DFT results

Crystal	Space group	System	Functional	Lattice thermal conductivity (LTC) along the highest-LTC direction, HSE06-BTE, 300 K [W/m-K]	Mean lattice contribution to the thermal conductivity at 300 K with all elements monoisotopic (Boltzmann equation, HSE06) [W/m-K]	Relative weight of the four-phonon channel in the scattering of phonons that carry heat, from HSE06-based Boltzmann transport at 300 K [%]	Phonon mean free path at which the normalized cumulative κL reaches 0.5 (BTE with HSE06, T = 300 K) [nm]	κL along a at 300 K (HSE06, BTE) [W/m-K]	bb component of the lattice thermal conductivity tensor at 300 K (BTE with HSE06 force constants) [W/m-K]
BaCa₂O₃	No. 164	temperature: 300	HSE06	4.11	3.84	10.8	8.4	4.11	4.11